{"formula": "InGaSb₂(100) [zincblende (110)]/cobalt(II) fluoride (100) stack", "xc": "r2SCAN+rVV10", "interfacial work of separation [J m⁻²]": 0.676, "closest atomic contact across the interface [angstrom]": 2.03, "interface dipole potential [eV]": -0.601}
{"formula": "defect chalcopyrite ZnGa₂Te₄", "xc": "r2SCAN+rVV10", "energy above the ground-state hull [meV atom⁻¹]": 0.0, "E_coh per atom [eV per atom]": 2.98, "density ρ [g cm⁻³]": 5.64, "spin-orbit-corrected formation energy per atom [eV per atom]": -0.439, "measured": "density = 5.67 g/cm³ (defect chalcopyrite, structure type marked uncertain)"}
{"formula": "Cu3AsS4", "sg": "I-42m", "case": "Mo substituting for As, 1 in 4", "xc": "DFT (r2SCAN)", "unit-cell edge length a [angstrom]": 5.270, "unit cell dimension c [angstrom]": 10.47, "avg. dopant–NN distance (4 neighbors) [angstrom]": 2.251, "change in average atomic volume [%]": 0.401}
{"formula": "Ba3Ir2O9", "sg": "R-3c", "xc": "DFT (r2SCAN)", "⟨q_Bader⟩(Ba) [e]": 1.65, "⟨q_Bader⟩(Ir) [e]": 2.13, "⟨q_Bader⟩(O) [e]": -1.02}
{"formula": "rhombohedral Mg1 O12 Re2 Sr4", "sg": "No. 166", "case": "holes", "xc": "r2SCAN + SOC", "(S²σ/τ)_max at T = 300 K [×10¹⁰ W/(m K² s)]": 24, "(S²σ/τ)_max at T = 600 K [×10¹⁰ W/(m K² s)]": 35, "(S²σ/τ)_max at T = 900 K [×10¹⁰ W/(m K² s)]": 38}
{"formula": "orthorhombic Bi1 Ge1 Y1(001) surface", "sg": "No. 63", "case": "8.3 Å film", "xc": "DFT (r2SCAN)", "density of states N(E) averaged over approximately EF ± 0.2 eV [states/eV per atom]": 0.396}
{"formula": "film of Ga₂AsP(112) [zincblende (110)] on silicon(100), fit 4", "xc": "r2SCAN+rVV10 with HSE06 band edges", "valence band offset Ev(Ga₂AsP) − Ev(Si) [eV]": -0.0793, "conduction band offset Ec(Ga₂AsP) − Ec(Si) [eV]": 0.565}
{"formula": "orthorhombic Ca1 O2 Zn1", "sg": "No. 33", "case": "Oᵢ", "xc": "hybrid DFT (HSE06)", "remark": "further charges may be stable", "(0/-2) transition level above the valence band [eV]": 2.33, "(0/-2) transition level below the conduction band [eV]": 1.51}
{"formula": "orthorhombic Re3 Tc1 V12", "sg": "No. 65", "xc": "DFT (r2SCAN)", "density ρ [g cm⁻³]": 9.78, "decomposition energy (negative if stable) [meV atom⁻¹]": 2, "E_coh per atom [eV per atom]": 5.62, "electronic density of states at the Fermi level N(EF) [per eV per atom]": 0.86}
{"formula": "rhombohedral P1 Te1 Zr2", "sg": "No. 160", "xc": "DFT (r2SCAN)", "Drude plasma frequency [eV]": 4.53, "root-mean-square Fermi velocity [×10⁵ m/s]": 5.73, "bulk resistivity × electron mean free path [×10⁻¹⁶ Ω m²]": 14.1, "minimum unscreened plasma frequency [eV]": 4.51, "largest principal plasma frequency [eV]": 4.57, "ρλ along the most favorable axis [×10⁻¹⁶ Ω m²]": 13.3}
{"formula": "trigonal As1 Cu1 O6 Rh1", "sg": "No. 163", "xc": "DFT (r2SCAN)", "mean on-site force constant Φii of Cu [N/m]": 127, "mean on-site force constant Φii of Rh [N/m]": 616, "mean on-site force constant Φii of As [N/m]": 382, "mean on-site force constant Φii of O [N/m]": 229}
{"formula": "trigonal Ag1 Br9 Cs3 Pb2", "sg": "No. 164", "xc": "r2SCAN+rVV10", "absorptive part of the interband relative permittivity at 0.5 eV": 1.9, "absorptive part of the interband relative permittivity at 0.75 eV": 2.9, "absorptive part of the interband relative permittivity at 1 eV": 4.8, "absorptive part of the interband relative permittivity at 1.25 eV": 1.7, "absorptive part of the interband relative permittivity at 1.5 eV": 0.78, "absorptive part of the interband relative permittivity at 2 eV": 0.49}
{"formula": "triclinic Ca4 N4 Ti1", "sg": "No. 2", "xc": "hybrid DFT (HSE06)", "calculated direct band gap [eV]": 2.62}
{"formula": "tetragonal In1 Mg2 Sr1", "sg": "No. 129", "xc": "DFT (r2SCAN)", "main component Vzz of the EFG tensor at Sr [×10²¹ V/m²]": 2.71, "EFG asymmetry parameter η at the Sr site": 0.00, "Sr quadrupolar coupling magnitude [MHz]": 20.0, "highest zero-field quadrupole resonance frequency of the Sr nuclei [MHz]": 3.34, "main component Vzz of the EFG tensor at In [×10²¹ V/m²]": -3.24, "EFG asymmetry parameter η at the In site": 0.00}
{"formula": "trigonal ordered Cd₀.₅Hg₀.₅Se₀.₇₅Te₀.₂₅", "sg": "No. 156", "case": "Hg_{Cd}× (next to 1 Se and 3 Te), 32-atom cell, from the pure elements", "xc": "hybrid DFT (HSE06)", "remark": "doubtful: it includes the strain energy of another functional's geometry", "defect formation energy [eV]": 0.75}
{"formula": "double perovskite Pb₂MgTeO₆", "sg": "No. 148", "xc": "hybrid DFT (HSE06)", "calculated direct band gap [eV]": 4.35, "calculated band-gap energy (incl. SOC) [eV]": 3.96, "calculated minimum vertical band gap in the presence of SOC [eV]": 3.96}
{"formula": "triclinic C₁₁H₉N₃O", "sg": "No. 2", "xc": "r2SCAN+rVV10", "electron effective mass at 6° from [101] [m_e]": 8.9, "electron mass in a direction 25° away from the perpendicular to the b–c plane [m_e]": 15}
{"formula": "Sr2CrAmO6", "sg": "P21/c", "xc": "r2SCAN+U", "energy separation between the spin-up and spin-down valence band maxima [eV]": 1.31, "E_CBM(opposite spin) − E_CBM [eV]": 1.78}
{"formula": "β-GaS", "sg": "P63/mmc", "xc": "r2SCAN+rVV10", "S quadrupolar coupling magnitude [MHz]": 9.51, "highest zero-field quadrupole resonance frequency of the S nuclei [MHz]": 4.76}
{"formula": "monoclinic In1 O8 P2 Sc1", "sg": "No. 12", "xc": "hybrid DFT (HSE06)", "E_f [eV per atom]": -2.57}
{"formula": "chalcostibite CuSbS₂", "case": "S_{Sb}, in the growth that favours it most", "xc": "r2SCAN+rVV10 with HSE06 band edges", "ΔEf(q = +1) with the Fermi energy at the VBM [eV]": 1.99, "ΔEf(q = -1) with the Fermi energy at the VBM [eV]": 2.99}
{"formula": "monoclinic Mg1 O9 Zr4", "sg": "No. 12", "xc": "GW (G0W0@r2SCAN)", "calculated bandgap energy [eV]": 5.73}
{"formula": "LiMg11HgAu5Al6O24", "sg": "P2/m", "xc": "r2SCAN+rVV10", "E_f [eV per atom]": -2.55}
{"formula": "rhombohedral B2 Ca1 Ga2 O7", "sg": "No. 155", "xc": "hybrid DFT (HSE06)", "electronic contribution to the dielectric constant": 2.49, "refractive index n": 1.58, "birefringence Δn": 0.044, "reflectance R (hν < Eg)": 0.050, "αel [Å³ per formula unit]": 13.1}
{"formula": "M'-GdTaO₄", "case": "-1% biaxial strain in the (001) plane", "xc": "TASK", "highest spin moment of any atom [Bohr magnetons]": 6.749}
{"formula": "La2Ni4P3", "sg": "I-4m2", "xc": "DFT (r2SCAN)", "spectral position of the reflectivity minimum [nm]": 440, "minimum reflectance of the dip [%]": 40}
{"formula": "monoclinic Co5 Fe1", "sg": "No. 12", "xc": "DFT (r2SCAN)", "main component Vzz of the EFG tensor at Fe [×10²¹ V/m²]": -0.69, "EFG asymmetry parameter η at the Fe site": 0.61}
{"formula": "Sr3PbSe4", "sg": "Pmmm", "xc": "r2SCAN+rVV10 shifted to the HSE06 gap", "zero-frequency electronic refractive index": 2.53, "electronic contribution to the dielectric constant": 6.42, "real refractive index (589 nm)": 2.83, "long-wavelength Δn": 0.189, "birefringence value (Δn) at λ = 589 nm": 0.479, "E_onset (direct absorption, α = 1/μm) [eV]": 2.62}
{"formula": "tetragonal Au1 Bi1 O4", "sg": "No. 82", "xc": "PET-MAD-S 1.6 (machine-learned potential)", "lowest optical-branch frequency at the BZ center (negative for an imaginary mode) [cm^-1]": 128.9}
{"formula": "Sr2FeTaO6", "sg": "P21/c", "xc": "hybrid DFT (HSE06)", "electronic contribution to the dielectric constant": 4.51, "refractive index n": 2.12, "birefringence Δn": 0.010, "reflectance R (hν < Eg)": 0.129, "αel [Å³ per formula unit]": 16.1}
{"formula": "SrCa5S6", "sg": "C2/m", "case": "La on Sr's site, in the growth that favours it most", "xc": "r2SCAN with HSE06 band edges", "remark": "further charges may be stable", "defect formation energy E^f for a mid-gap Fermi level [eV]": -1.01}
{"formula": "tetragonal Bi1 Co2 Ho5", "sg": "No. 140", "xc": "DFT (r2SCAN)", "elastic constant C11 [GPa]": 84.8, "elastic constant C12 [GPa]": 43.4, "elastic constant C13 [GPa]": 48.7, "elastic constant C33 [GPa]": 65.5, "elastic constant C44 [GPa]": 35.6, "elastic constant C66 [GPa]": 23.4}